r²SCAN gives Sr3Au2Zn [Pnma, orthorhombic] a calculated fundamental gap including spin–orbit effects of 0.00 eV.

HSE06 gives CaHfSb2 [R3m, rhombohedral] a calculated fundamental gap including spin–orbit effects of 0.00 eV.

HSE06 predicts that LaSc2Te4 [Cmcm] has a calculated fundamental gap including spin–orbit effects of 0.00 eV.

r²SCAN predicts that MgHf3Mn2 [P4/mmm, tetragonal] has a calculated fundamental gap including spin–orbit effects of 0.00 eV.

r2SCAN+rVV10 predicts that RbTl2U3S8 [R3m] has a calculated fundamental gap including spin–orbit effects of 0.06 eV.

HSE06 predicts that Ca2Pd4SbAs3 [P-4m2, tetragonal] has a calculated fundamental gap including spin–orbit effects of 0.00 eV.

HSE06 predicts that LaHfTaN3 [P21/m, monoclinic] has a calculated fundamental gap including spin–orbit effects of 0.00 eV.

r²SCAN gives Ce2CrIrP2O2 [P-4m2, tetragonal] a calculated fundamental gap including spin–orbit effects of 0.00 eV.

r²SCAN gives TiCoPt2 [P4/mmm, tetragonal] a calculated fundamental gap including spin–orbit effects of 0.00 eV.

r²SCAN gives Hf4Co3Ir [R-3m, rhombohedral] a calculated fundamental gap including spin–orbit effects of 0.00 eV.

r²SCAN predicts that Ti3BBi [P63/mmc, hexagonal] has a calculated fundamental gap including spin–orbit effects of 0.00 eV.

r²SCAN predicts that Sc12Co5Te [Immm, orthorhombic] has a calculated fundamental gap including spin–orbit effects of 0.00 eV.